First-principles data

AgGeSb [P63mc] (constrained to the NaGeSb lattice) was studied in r²SCAN, where its lowest zone-centre optic mode frequency (negative when imaginary) equals -32.72 cm⁻¹. Within r²SCAN, IrNiRu2Sr2As4 [C222] ((010) plane strained biaxially by -3.6%, remaining dimensions unchanged) is found to have a lowest zone-centre optic mode frequency (negative when imaginary) of 26.03 cm⁻¹. Within PET-MAD-S 1.6 (machine-learned potential), RhAsSe [P213] is found to have a lowest zone-centre optic mode frequency (negative when imaginary) of 119.9 cm⁻¹, an average lattice thermal conductivity at 300 K of 27.43 W/(m K) and an isotopically pure lattice thermal conductivity κ_pure at 300 K, averaged over x, y and z of 29.16 W/(m K). SnHfS2Se2 [Pm] was studied in r²SCAN+rVV10, where its lowest zone-centre optic mode frequency (negative when imaginary) equals 52.51 cm⁻¹. ordered CdSe0.6Te0.4 [Imm2] (constrained to the Hg5Se3Te2 lattice) was studied in SevenNet-0+D3(BJ) (machine-learned potential), where its lowest zone-centre optic mode frequency (negative when imaginary) equals 26.55 cm⁻¹. Ni2B (dinickel boride) [I4/mcm] (biaxially strained by -2% in the (001) plane) was studied in PET-MAD-S 1.6 (machine-learned potential), where its lowest zone-centre optic mode frequency (negative when imaginary) equals 97.61 cm⁻¹. FeTi4 [I4/m] was studied in r²SCAN, where its lowest zone-centre optic mode frequency (negative when imaginary) equals 81.71 cm⁻¹. Within MACE-MPA-0 (machine-learned potential), VIr2Zn [P4/mmm] is found to have a lowest zone-centre optic mode frequency (negative when imaginary) of 75.97 cm⁻¹. Within GGA-PBEsol, CaSiOSe2 [P212121] is found to have a lowest zone-centre optic mode frequency (negative when imaginary) of 43.49 cm⁻¹. Within MACE-MPA-0 (machine-learned potential), tetragonal rutile tin dioxide (ε_[001] = -1%, uniaxial) is found to have a lowest zone-centre optic mode frequency (negative when imaginary) of 110.9 cm⁻¹. Au2YSi2 [I4/mmm] (under +2.25% shear between [110] and [001]) was studied in PET-MAD-S 1.6 (machine-learned potential), where its lowest zone-centre optic mode frequency (negative when imaginary) equals 36.85 cm⁻¹. Within GGA-PBEsol, MAX-phase InZr2N (ε_[0001] = +1.5%, uniaxial) is found to have a lowest zone-centre optic mode frequency (negative when imaginary) of 63.53 cm⁻¹. Within HISS, monteponite (cadmium oxide) (biaxially strained by -1.6% in the (001) plane) is found to have a lowest zone-centre optic mode frequency (negative when imaginary) of 200.6 cm⁻¹. CoNbSi [F-43m] was studied in DFT-LDA, where its lowest zone-centre optic mode frequency (negative when imaginary) equals 298.3 cm⁻¹. Within GGA-PBEsol, Mo2TiN [P4/nmm] is found to have a lowest zone-centre optic mode frequency (negative when imaginary) of 102.0 cm⁻¹, a phonon contribution to the basal-plane electrical resistivity at 300 K of 22.12 uOhm cm, a phonon contribution to the c-axis resistivity at 300 K of 50.79 uOhm cm, an EPC constant λ of 0.659 and an electronic mean free path at T = 300 K of 5.717 nm. PdGeSe4 [P2/m] was studied in r²SCAN+D3(BJ), where its lowest zone-centre optic mode frequency (negative when imaginary) equals 91.68 cm⁻¹. AlGaBP3 [Imm2] (constrained to the GaAlBAs3 lattice) was studied in r²SCAN, where its lowest zone-centre optic mode frequency (negative when imaginary) equals 121.0 cm⁻¹. Within PET-MAD-S 1.6 (machine-learned potential), ordered In0.5Al0.5Bi [I-42d] (constrained to the InGaBi2 lattice) is found to have a lowest zone-centre optic mode frequency (negative when imaginary) of 37.96 cm⁻¹. Within PET-MAD-S 1.6 (machine-learned potential), CuLi2RbSe2 [I4mm] is found to have a lowest zone-centre optic mode frequency (negative when imaginary) of 26.62 cm⁻¹. B2S3 (boron sulfide) [Cmc21] (ε_[100] = -0.5%, uniaxial) was studied in GGA-PBEsol, where its lowest zone-centre optic mode frequency (negative when imaginary) equals 155.3 cm⁻¹, its mean electronic dielectric constant ε∞ equals 7.572 and its static refractive index n(0) averaged over directions equals 2.752. CdSe [Fm-3m] (-1.2% biaxial strain in the (110) plane) was studied in GGA-PBEsol, where its lowest zone-centre optic mode frequency (negative when imaginary) equals 96.96 cm⁻¹. Al3P2As [P-4m2] was studied in r²SCAN, where its lowest zone-centre optic mode frequency (negative when imaginary) equals 81.47 cm⁻¹, its average lattice thermal conductivity at 300 K equals 49.24 W/(m K), its κL perpendicular to c at 300 K equals 58.99 W/(m K), its κL,c(300 K) equals 29.76 W/(m K) and its isotopically pure lattice thermal conductivity κ_pure at 300 K, averaged over x, y and z equals 49.24 W/(m K). Within r²SCAN, GaSbNP [P3m1] (constrained to the GaAlNP lattice) is found to have a lowest zone-centre optic mode frequency (negative when imaginary) of 15.66 cm⁻¹. Pt6AuMn [Fm-3m] was studied in PET-OMat-S (machine-learned potential) (remark: not the ground state), where its lowest zone-centre optic mode frequency (negative when imaginary) equals 70.02 cm⁻¹. WTaSe2Te2 [P3m1] was studied in r²SCAN+rVV10, where its lowest zone-centre optic mode frequency (negative when imaginary) equals 19.20 cm⁻¹. Within r²SCAN, ordered In0.5Ga0.125Al0.375P [P-4m2] is found to have a lowest zone-centre optic mode frequency (negative when imaginary) of 47.00 cm⁻¹, an average lattice thermal conductivity at 300 K of 33.13 W/(m K), a κL perpendicular to c at 300 K of 39.15 W/(m K), a κL,c(300 K) of 21.08 W/(m K) and an isotopically pure lattice thermal conductivity κ_pure at 300 K, averaged over x, y and z of 33.34 W/(m K). Within r²SCAN, ordered Cd0.2Hg0.4Zn0.4Te [R3m] (constrained to the MgHg2Zn2Te5 lattice) is found to have a lowest zone-centre optic mode frequency (negative when imaginary) of 17.62 cm⁻¹. Within r²SCAN, AlGa3N3As [Pm] is found to have a lowest zone-centre optic mode frequency (negative when imaginary) of 68.33 cm⁻¹. Within GGA-PBEsol, BeCd4Te5 [R3m] (ε_[0001] = -1%, uniaxial) is found to have a lowest zone-centre optic mode frequency (negative when imaginary) of 21.28 cm⁻¹. InAgCu4 [Cmmm] was studied in r²SCAN, where its lowest zone-centre optic mode frequency (negative when imaginary) equals -25.58 cm⁻¹. Sn7Sb [I-42m] was studied in r²SCAN, where its lowest zone-centre optic mode frequency (negative when imaginary) equals 14.73 cm⁻¹. AlGa2N2As [P3m1] (at a pressure of 6 GPa) was studied in r²SCAN, where its lowest zone-centre optic mode frequency (negative when imaginary) equals 43.22 cm⁻¹.